Crystal & Symmetry & Theory & Phonon energy below which half of the resistivity at 77 K lies [meV] \\
\hline
LaRh$_3$B$_2$ & P6/mmm, hexagonal & r2SCAN & 9.7 \\
TiRh4Zn2Al & P4/mmm & r2SCAN & 17 \\
LaAu$_2$Si$_2$ & I4/mmm, tetragonal & r2SCAN & 7.8 \\
NiRh$_4$Zn$_5$ & P4/mmm, tetragonal & r2SCAN & 13 \\
Sr3Rh8B6 & Fmmm & r2SCAN & 16 \\
RhSn & P213 & PBEsol with spin–orbit coupling & 13 \\
antiperovskite La$_3$AlN & Pm-3m, cubic & r2SCAN & 11 \\
anti-Th3P4-type La$_4$Sb$_3$ & - & PBEsol with spin–orbit coupling & 9.2 \\
Sc$_3$MgCu$_2$ & P4/mmm, tetragonal & r2SCAN & 6.2 \\